Formula	Symmetry	System	Theory	Remark	Result
Hg2Rh2Ba3	C2/m, monoclinic	-	DFT-r2SCAN	-	imaginary part of the interband dielectric function at 3 eV 9.4; imaginary part of the interband dielectric function at 5 eV 4.3
Ca4Mg3Al	P4/mmm	-	DFT-r2SCAN	-	mean Bader effective charge QB of Ca 1.22 e; mean Bader effective charge QB of Mg -1.06 e; mean Bader effective charge QB of Al -1.70 e
Ga	Cmcm	-	DFT-r2SCAN	-	average on-site force constant of Ga 53 N/m
PbCuTb	P63mc, hexagonal	-	DFT-HSE06	4f levels left out	theoretical bandgap 0.0 eV
ordered Cd0.75Zn0.25Te	P-43m, cubic	antisite Te on the Cd sublattice	r2SCAN+rVV10 with HSE06 band edges	further charges may be stable	ZPL (e⁻ capture at q = +1) 1.24 eV; lattice relaxation energy for electron capture by the +1 charge state 0.46 eV; mean phonon energy Eph for capture of an electron by the +1 charge state 13 meV; classical NMP barrier (e⁻ capture, initial charge state +1) 0.33 eV; Eem (radiative e⁻ capture, initial charge +1) 0.78 eV; emission bandwidth at room temperature for electron capture by a center of charge +1 0.37 eV
GaRu3Y2	P63/mmc, hexagonal	-	r2SCAN + SOC	-	orbital magnetic moment of yttrium with spins along c -0.002 μB
Zn3GeN	Pm-3m, cubic	-	DFT-PBEsol	without LO-TO splitting	highest Γ-point phonon frequency 402 cm-1
Bi2Sr2RbCs	P4mm, tetragonal	-	r2SCAN+rVV10	-	m*_DOS (electrons) 0.20 m_0; effective DOS Nc (T = 300 K) 2.2e+18 cm^-3; energy separation between the two lowest conduction bands 0.95 eV; effective mass of holes 1.3 m_0; hole density-of-states effective mass 1.2 m_0; effective density of states in the valence band at room temperature 3.3e+19 cm^-3
AlAgSe2	P-4m2, tetragonal	-	r2SCAN + SOC	-	relaxation-time-normalized electrical conductivity of the undoped crystal parallel to the a axis at 900 K 0.0029 ×10¹⁸ per Ω m s; intrinsic c-axis conductivity per unit relaxation time (σc/τ) at T = 900 K 0.0021 ×10¹⁸ per Ω m s
In3NiAu3Pd2	P-62m, hexagonal	pressurized to 5 GPa	PBEsol+DMFT	-	largest long-lived d-shell local moment in the paramagnetic state 0.210 μB; max. instantaneous d moment 0.983 μB; QP mass enhancement 1.364
AuK4ICl2	P2/m, monoclinic	-	r2SCAN+rVV10 shifted to the HSE06 gap	-	threshold energy for direct absorption of 1 per micrometer 3.64 eV; theoretical blueshift of the absorption onset from the bandgap 0.00 eV; threshold energy for direct absorption of 10 per micrometer 4.01 eV; 589 nm absorption coefficient due to k-conserving transitions 0.00 per μm; maximum theoretical PV efficiency for a 0.5-micrometer-thick absorber (direct absorption only) 0.7 %
Cs2NaP	P63/mmc	-	SevenNet-l3i5 (machine-learned potential)	-	bulk modulus B0 16 GPa
gamma-Ca2GeO4	-	-	DFT-r2SCAN	-	electron Fröhlich coupling constant 2.05; electron-polaron binding energy Eb 139 meV; effective mass of the electron polaron 0.70 m_0; Frohlich coupling strength for holes 7.03; mean energy of the longitudinal polar phonons 66 meV
BaNbO3(111)/hexagonal gallium nitride (11-20) contact	-	-	r2SCAN+rVV10 with HSE06 band edges	this method failed a lab check: a barrier's change between two metals on one substrate	ΦBn 1.04 eV; ΦBp 2.16 eV
K3CmF8	I4/mmm, tetragonal	-	DFT-r2SCAN	-	m*_DOS (electrons) 8.3 m_0; effective DOS Nc (T = 300 K) 6e+20 cm^-3; energy offset of the next same-spin conduction band 0.74 eV; energy distance to the bottom of the conduction band of opposite spin 2.52 eV; effective mass of holes 11 m_0; hole density-of-states effective mass 8.3 m_0
Ba4FeGa2S6F4	Pnma	-	DFT-r2SCAN	-	number of electrons in occupied 5p states per Ba atom 6.0; normalized first moment of the occupied Ba 5p projected density of states about the VBM -12.54 eV; number of electrons in occupied 3d states per Fe atom 6.3; normalized first moment of the occupied Fe 3d projected density of states about the VBM -3.11 eV; number of electrons in occupied 4s states per Ga atom 0.9; normalized first moment of the occupied Ga 4s projected density of states about the VBM -8.59 eV
YbPt4Hg	F-43m	-	DFT-r2SCAN	-	volume 18 Å^3/atom
Hf4InC3	P63/mmc	-	DFT-PBEsol	-	volume 15 Å^3/atom
Zr6Hf2C3	R-3m, rhombohedral	-	DFT-r2SCAN	-	current spin polarisation (positive for majority spin) 0.00 %; smallest principal plasma frequency 1.87 eV; maximum plasma frequency over all directions 3.42 eV; product of bulk resistivity and electron mean free path 21.4 10⁻¹⁶ Ω m²; resistivity × electron MFP, best axis 16.5 10⁻¹⁶ Ω m²; product of bulk resistivity and mean free path along the least favourable axis 51.4 10⁻¹⁶ Ω m²
vacancy-ordered double perovskite Cs2TeCl6	-	-	r2SCAN+rVV10	-	largest phonon frequency in the Brillouin zone 291 cm-1; highest zone-centre LO frequency 290 cm-1; phonon band centre 122 cm-1; first-moment Debye temperature 233 K; width of the widest forbidden frequency range between phonon bands 76 cm-1; zero-point energy 22.6 meV/atom
Ca4FeO5	I4/m	(100) surface, 11.0 Å film	DFT-r2SCAN	-	theoretical bandgap 0.7 eV
Zr2Ti3C5	R-3m	-	DFT-r2SCAN	-	lattice parameter along the a axis 3.181 Å; lattice constant c 38.77 Å
A-site-ordered perovskite Mn4Cu3PrO12	-	-	r2SCAN+U	4f moments left out	log-log slope of magnetic moment versus volume 0.78; bulk modulus −V(∂P/∂V) 213 GPa
ilmenite-type TiZnO3	R-3, rhombohedral	(10-17) surface plane, O-terminated, with Zn, O and Ti2O2 beneath, from the bulk band edges	DFT-r2SCAN	-	surface electron affinity (EA) 3.9 eV